First-principles data

formula & symmetry & case & method & remark & result \\
\hline
rhombohedral HgGa4P4Se & R3m & substitutional F on the Se site (F_Se), Δμ at the growth limit of lowest defect ΔH_f & r2SCAN with HSE06 band edges & - & E_f(q = +1, E_F = E_VBM) -0.21 eV; E_f(q = 0, E_F = E_VBM) 0.81 eV; E_f(q = -1, E_F = E_VBM) 1.03 eV \\
Ca2Ta2O7 & C2/m & Ni on Ta's site, in the growth that favours it most & r2SCAN with HSE06 band edges & further charges may be stable & E_f(q = -3, E_F = E_VBM) 13.54 eV; E_f(q = -4, E_F = E_VBM) 20.46 eV \\
monoclinic Cd2Sn2AsP3 & C2 & Sn-on-Cd antisite defect (Sn_Cd), Δμ at the growth limit of lowest defect ΔH_f & r2SCAN+rVV10 with HSE06 band edges & further charges may be stable & E_f(q = +2, E_F = E_VBM) -0.59 eV; E_f(q = +1, E_F = E_VBM) 0.35 eV; E_f(q = 0, E_F = E_VBM) 1.32 eV \\
monoclinic LaSbS2Br2 & P21/c & substitutional Te on the Sb site (Te_Sb), lattice site 4e (0.23, 0.05, 0.96), growth environment where the defect forms most readily & r2SCAN+rVV10 with HSE06 band edges & - & E_f(q = +1, E_F = E_VBM) -0.44 eV; E_f(q = 0, E_F = E_VBM) 1.09 eV; E_f(q = -1, E_F = E_VBM) 2.84 eV \\
orthorhombic Ba2SrO3 & Immm & Sr-on-Ba antisite defect (Sr_Ba), Δμ at the growth limit of lowest defect ΔH_f & r2SCAN with HSE06 band edges & - & E_f(q = +1, E_F = E_VBM) -0.20 eV; E_f(q = 0, E_F = E_VBM) -0.09 eV \\
triclinic Y4Hf3O12 & P-1 & Y-site vacancy (V_Y), most favourable growth environment for this defect, position 2i, (x, y, z) = (0.11, 0.13, 0.4) & r2SCAN with HSE06 band edges & - & E_f(q = +1, E_F = E_VBM) 3.98 eV; E_f(q = 0, E_F = E_VBM) 5.16 eV; E_f(q = -2, E_F = E_VBM) 8.61 eV; E_f(q = -3, E_F = E_VBM) 10.48 eV \\
defect chalcopyrite ZnGa2Te4 & I-4 & Zn on Ga's site, site 2c at 0 0.5 0.25, in the growth that favours it most & r2SCAN+rVV10 with HSE06 band edges & - & E_f(q = 0, E_F = E_VBM) 0.88 eV; E_f(q = -1, E_F = E_VBM) 0.92 eV \\
hexagonal La3CuSiSe7 & P63 & substitutional Al on the Si site (Al_Si), Δμ at the growth limit of lowest defect ΔH_f & r2SCAN+rVV10 with HSE06 band edges & - & E_f(q = +1, E_F = E_VBM) 0.89 eV; E_f(q = 0, E_F = E_VBM) 0.53 eV; E_f(q = -1, E_F = E_VBM) 0.59 eV \\
tetragonal CuBO2 & I-42d & substitutional N on the O site (N_O), Δμ at the growth limit of lowest defect ΔH_f & r2SCAN with HSE06 band edges & - & E_f(q = -1, E_F = E_VBM) 3.36 eV \\
tetragonal Zn2SnSiAs4 & I-4 & substitutional Ce on the Zn site (Ce_Zn), 2c site at fractional coordinates (0, 0.5, 0.25), growth optimized for forming this defect & r2SCAN with HSE06 band edges & further charges may be stable & E_f(q = +2, E_F = E_VBM) 1.96 eV; E_f(q = +1, E_F = E_VBM) 1.83 eV; E_f(q = 0, E_F = E_VBM) 3.10 eV; E_f(q = -1, E_F = E_VBM) 4.28 eV; E_f(q = -2, E_F = E_VBM) 6.01 eV; E_f(q = -3, E_F = E_VBM) 7.62 eV \\
orthorhombic BaY2Te4 & Pnma & Ba interstitial (Ba_i), Δμ at the growth limit of lowest defect ΔH_f & r2SCAN+rVV10 with HSE06 band edges & further charges may be stable & E_f(q = +2, E_F = E_VBM) 0.77 eV; E_f(q = +1, E_F = E_VBM) 2.07 eV; E_f(q = 0, E_F = E_VBM) 3.45 eV \\